First-principles data

CaBePH in P3m1 by r²SCAN → ΔE_hull 0.0 meV/atom, E_coh 3.79 eV atom⁻¹, ρ 2.48 g/cc
LaIrPdGe2 in P4/nmm by r²SCAN → E_form -0.9 eV atom⁻¹
V2CoIr9 in P4/mmm by r²SCAN → E_form -0.3 eV atom⁻¹
Fe2UI8 in C2/m by r²SCAN+U+rVV10 → minimum iron–iodine bond distance d_min 2.54 Å, minimum uranium–iodine bond distance d_min 3.00 Å